## F-43m SiGe(110)/Cmcm Sr3Sn2O7(100) junction
r2SCAN+rVV10 with HSE06 band edges results
valence offset (film less substrate): 3.13 eV
conduction offset (film less substrate): 0.01 eV

## Sr2Zn(OH)6 (space group P21/c), holes
r2SCAN with spin–orbit coupling results
remark: The holes are so heavy that they may hop rather than move in bands, which the calculation assumes
Seebeck coefficient at 900 K (doping 1e+18 per cm³): 785 μV/K
Seebeck coefficient at 900 K (doping 1e+19 per cm³): 587 μV/K
Seebeck coefficient at 900 K (doping 1e+20 per cm³): 388 μV/K
Seebeck coefficient at 900 K (doping 1e+21 per cm³): 187 μV/K

## tetragonal RhPdZn2 (space group P4/mmm, No. 123)
r2SCAN results
nearest neighbours (Pd–Zn): 2.60 Å
nearest neighbours (Rh–Zn): 2.60 Å

## triclinic bismuth tantalate (space group P-1, No. 2)
r2SCAN+rVV10 results
density: 9.36 g/cm³
energy above competing phases: 5 meV/atom
cohesive energy: 6.15 eV/atom
lab value: BiTaO4 (phase not stated): density 9.149 g/cm³ (from XRD lattice parameters)

## skutterudite rhodium triantimonide
r2SCAN results
interband ε2 (0.5 eV): 3.2
interband ε2 (0.75 eV): 2.7
interband ε2 (1 eV): 2.9
interband ε2 (1.25 eV): 5.0
interband ε2 (1.5 eV): 10
interband ε2 (2 eV): 30

## (10-10) hexagonal TiFeP surface (space group P-62m, No. 189), 5.1 Å thick film
PBEsol results
net magnetic moment: 0.3 μB/atom

## Y2AtCl2 (space group C2/m)
r2SCAN+rVV10 results
energy above hull: 4 meV/atom
density: 5.23 g/cm³
formation energy with spin-orbit coupling: -1.812 eV/atom

## tetragonal Hf3ZrO8 (space group I-42m, No. 121)
sX-LDA results
remark: doubtful: it includes the strain energy of another functional's geometry
energy of mixing from HfO2 and ZrO2 in the P42/nmc structure: 0.913 meV/atom

## tetragonal RaAl2Se4 (space group I422, No. 97)
r2SCAN+rVV10 results
energy above hull: 7 meV/atom
cohesive energy: 4.34 eV/atom
density: 4.74 g/cm³
formation energy with spin-orbit coupling: -1.482 eV/atom

## MgSO4·H2O (space group C2/c)
r2SCAN results
nearest neighbours (H–O): 0.99 Å
nearest neighbours (S–O): 1.47 Å
nearest neighbours (Mg–O): 2.02 Å

## rhombohedral Ni3AgAu2In6 (space group R-3, No. 148)
HSE06 results
calculated band gap: 0.0 eV

## Ga2S3 (space group Imm2), Zn on Ga's site
r2SCAN with HSE06 band edges results
remark: further charges may be stable
transition level above valence band (0/-1): 0.82 eV
transition level below conduction band (0/-1): 1.76 eV